Calculated properties

compound  symmetry  case  theory  remark  result  measured
SmAsO4  I41/amd  at 300 K  r2SCAN  -  κph 11 W/m·K; lattice contribution to thermal conductivity in the isotopically pure limit 11 W/m·K; lattice thermal conductivity at a grain size of 100 nm 7.0 W/m·K; phonon thermal diffusivity 4.9 mm²/s; CV per unit volume 2.23 MJ/(m³ K); anharmonic phonon line width in % of frequency (heat-capacity-weighted average) 1.3  -
calcite-type scandium orthoborate  -  Zr_{Sc}, defect formation energy minimized over growth conditions  r2SCAN with HSE06 band edges  further charges may be stable  energy of formation for net charge +1 with the electron chemical potential at the VBM -3.76 eV; energy of formation for net charge 0 with the electron chemical potential at the VBM 1.56 eV; energy of formation for net charge -1 with the electron chemical potential at the VBM 8.21 eV  -
Mn3Ti3Se8  R-3m  -  r2SCAN  -  net magnetic moment μ 0.00 μB/atom  -
Na2Mn3Cl8  C2/m  -  r2SCAN+U  -  shortest Mn–Cl bond length 2.50 Å; shortest Na–Cl bond length 2.78 Å  -
Sr3IrO6  P1  -  r2SCAN  -  calculated electronic band gap 0.77 eV  -
Sc5SnS4  I4/m  -  r2SCAN  -  tin electric field gradient (Vzz) -0.74 ×10²¹ V/m²; ηQ(Sn) 0.00; sulfur electric field gradient (Vzz) -0.82 ×10²¹ V/m²; ηQ(S) 0.20; unsigned quadrupole coupling constant (QCC) of S 1.38 MHz; highest zero-field quadrupole resonance frequency of the S nuclei 0.696 MHz  -
C6H10CdCl4N2  P2_1/c  -  r2SCAN+rVV10  -  me* 1.10 m0  -
rock-salt potassium iodide  -  structure from r2SCAN with the rVV10 vdW correction  r2SCAN+rVV10 with independent particles and G0W0's gap, at 589 nm  -  refractive index (RI) 1.66; birefringence 0.000  refractive index 1.6664 (at 589 nm, 293 K, relative to air)
B2AsP  P-4m2  O_{P}  r2SCAN with HSE06 band edges  -  spectral width of the emission at T = 300 K (e⁻ capture, initial q = +1) 0.25 eV  -
CrMnFeGe  F-43m  -  r2SCAN  -  shear modulus 64.2 GPa; modulus of elasticity 166 GPa; Poisson's ratio σ 0.30; crystal density 7.74 g cm⁻³; bulk modulus B 136 GPa; Ranganathan–Ostoja-Starzewski anisotropy index 3.7  -
BaLaMn2O6  P4/mmm  -  HSE06  -  calculated electronic band gap 0.00 eV  -
zirconium orthosilicate  -  Fe hopping between interstitial positions, zircon-type, 3+ charge state, unpaired electrons: 5  RPA+ on r2SCAN's orbitals  this method missed its lab check  diffusion barrier along [0 0 1] 0.39 eV  -
iron diboride  Pmmn  -  r2SCAN  -  bulk modulus B 278 GPa  -
MnTiSe3  P2_1/m  -  r2SCAN+rVV10  -  mean combined spin moment of each Mn atom and the polarization it induces 5 μ_B  -
Ca4(CN2)N2  Pnma  N_{i}  DD-RSH-CAM  -  (3-/-) transition level above the valence band 2.75 eV; (3-/-) transition level below the conduction band 0.67 eV  -
melt-quenched amorphous (SiO2)0.758(La2O3)0.199(Al2O3)0.043  -  -  HSE06  a learned potential made the glass  calculated Eg (with band tails) 5.897 eV  -
Ca10Si6F  I-42m  (101) face, Ca-terminated, with Si, Ca and Si beneath  r2SCAN  -  electron work function 2.92 eV  -
Sn2Ge  P4_2/ncm  -  r2SCAN  -  shear modulus 28 GPa; modulus of elasticity 71 GPa  -
BaMg4Zn2  Cmmm  -  r2SCAN  -  formation enthalpy -0.12 eV atom⁻¹  -
Pt7Ag3  Amm2  -  r2SCAN  -  partial DOS of Pt 5d states at EF per eV and Pt atom 1.22; partial DOS of Ag 4d states at EF per eV and Ag atom 0.15  -
aluminum orthovanadate  C2/m  Mg_{Al}  r2SCAN with HSE06 band edges  -  spectral width of the emission at T = 300 K (e⁻ capture, initial q = 0) 0.62 eV  -
Ca2Ni3CuSi4  P-4m2  -  r2SCAN  metallic, and in good metals electrons carry most of the heat  Pugh's ductility index (B/G) 2.05; longitudinal speed of sound 6.37 km/s; vt 3.46 km/s; average speed of sound 3.86 km/s; ΘD 465 K; minimum lattice contribution to the thermal conductivity 1.2 W/m·K  -
gallium orthovanadate  F-43m  with the lattice vectors of AlVO4  r2SCAN  -  lowest ω_opt(Γ) (< 0 if imaginary) -155.2 cm⁻¹  -
HfFe2Al5  I4/mmm  -  r2SCAN  -  volume magnetization μ0M 0.45 T; P(EF) -63 %  -
lead bromoiodide  Pnma  small hole polaron  r2SCAN+rVV10  -  self-trapping energy 0.27 eV; level position above the VBM 1.31 eV; distortion energy E_dist 1.04 eV  -
BaLu2Te4  Pnma  -  r2SCAN+rVV10  -  Ba-projected mean phonon frequency 81 cm⁻¹; Lu-projected mean phonon frequency 92 cm⁻¹; Te-projected mean phonon frequency 101 cm⁻¹  -
LuTiSi  P4/nmm  (101) face, terminated by a half layer of Si, with Ti beneath  r2SCAN  -  surface relaxation Δz of the outer Si atoms (relative to the slab center, outward positive) -0.15 Å  -
MnAu6In  P4/mmm  -  r2SCAN  -  volume per atom 17.8 Å³ per atom  -
melt-quenched amorphous Si0.77Mg0.23O0.83N0.63  -  -  r2SCAN+rVV10  a learned potential made the glass  mass per unit volume 2.851 g cm⁻³; modulus of elasticity 147.142 GPa; average cation coordination number 4.137; mean bond distance 1.785 Å; formation energy -2.098 eV atom⁻¹  -
Fm-3m Ag(111) on P21 HfZrO4(102) [ferroelectric hafnia (210)]  -  -  r2SCAN+rVV10 with HSE06 band edges  this method failed a lab check: a barrier's change between two metals on one substrate  n-type SBH 2.16 eV; p-type SBH 3.56 eV  -
Rb3Cd2Cl7  I4/mmm  electrons  r2SCAN + SOC  -  Seebeck coefficient (1e+18 cm⁻³ doping, 300 K) -419 μV K⁻¹; Seebeck coefficient (1e+19 cm⁻³ doping, 300 K) -229 μV K⁻¹; Seebeck coefficient (1e+20 cm⁻³ doping, 300 K) -74 μV K⁻¹  -
Ba2Au2Zn3  C2/m  -  r2SCAN  -  ε′(633 nm) -7.7; dielectric loss factor ε″ at 633 nm wavelength 17  -